DFT results

At the MACE-MPA-0 (machine-learned potential) level, KScTi$_{2}$O$_{6}$ in #123 shows a cell volume V of 115.7 Å³ and a number of atoms in the cell of 10. According to DFT-HSE06, Ba$_{3}$Hf$_{2}$Se$_{7}$ in #139 has a cell volume V of 713.8 Å³ and a number of atoms in the cell of 24. According to r2SCAN+D3(BJ), Sr$_{2}$ZrTiO$_{6}$ in #87 has a cell volume V of 255.7 Å³ and a number of atoms in the cell of 20. According to DFT-HSE06, CaRuSi3 in Cmmm has a cell volume V of 359.4 Å³, a number of formula units Z of 4 and a volume per atom of 17.97 Å³. According to DFT-r2SCAN, cesium tetrahydroaluminate in #216 has a cell volume V (24 atoms) of 511.7 Å³ and a volume per atom of 21.32 Å³. At the DFT-PBEsol level, MoW$_{2}$Pt$_{12}$ in #87 shows a cell volume V of 449.4 Å³, a number of formula units Z of 2 and a volume per atom of 14.98 Å³. According to DFT-r2SCAN, AuSbS in #31 (remark: doubtful: it relaxed to a cell whose proportions differ from the given one's by over 8%) has a cell volume V of 150.8 Å³, a number of atoms in the cell of 6 and a volume per atom of 25.13 Å³. According to DFT-r2SCAN, calcium sulfite in #11 has a cell volume V (Z = 2) of 125.4 Å³. At the MS2 level, In3ScN4 in Pc shows a cell volume V (16 atoms) of 246.1 Å³. At the DFT-HSE06 level, K$_{2}$Cu$_{2}$ThS$_{4}$ in #12 shows a cell volume V of 421.7 Å³ and a number of atoms in the cell of 18. According to SCAN, GeSi3 in P-4m2 has a cell volume V of 82.60 Å³, a number of formula units Z of 1 and a volume per atom of 20.65 Å³. At the DFT-r2SCAN level, SrNiPd2In4 in R-3m shows a cell volume V (hexagonal axes, 24 atoms) of 522.2 Å³. According to PBE+D3(BJ), PbCl2-type barium fluoride has a cell volume V (Z = 4) of 223.8 Å³ and a volume per atom of 18.65 Å³. At the r2SCAN-L level, CaPdRuSi2 in I-4m2 shows a cell volume V of 170.2 Å³ and a number of formula units Z of 2. At the DFT-r2SCAN level, Na5NpO6 in C2/m shows a cell volume V of 307.9 Å³ and a number of atoms in the cell of 24. At the r2SCAN+rVV10 level, GeN2I2 in C2/m shows a cell volume V (Z = 2) of 310.1 Å³. At the SevenNet-0 (machine-learned potential) level, Lu$_{4}$N$_{3}$ in #139 shows a cell volume V of 218.5 Å³ and a number of formula units Z of 2. According to DFT-PBEsol, Hf2IrRhCo2Ga2 in P-4m2 has a cell volume V of 114.5 Å³ and a number of formula units Z of 1. According to AM05, MgY2Ag in P4mm has a cell volume V of 98.92 Å³, a number of formula units Z of 1 and a volume per atom of 24.73 Å³. At the DFT-r2SCAN level, BaV$_{2}$MoO$_{8}$ in #12 shows a cell volume V of 383.5 Å³ and a number of atoms in the cell of 24. According to r2SCAN+U+rVV10, KCu$_{3}$P$_{3}$O$_{8}$F$_{6}$ in #15 has a cell volume V of 1060 Å³ and a number of atoms in the cell of 84. According to rev-vdW-DF2, LiCuC2 in P4/mmm has a cell volume V of 54.83 Å³ and a number of formula units Z of 1. According to DFT-r2SCAN, Ti$_{2}$Mo$_{2}$C$_{3}$ in #12 has a cell volume V (Z = 2) of 160.4 Å³ and a volume per atom of 11.46 Å³. According to DFT-PBEsol, Pb$_{6}$Se$_{5}$Te in #164 has a cell volume V (Z = 1) of 350.7 Å³.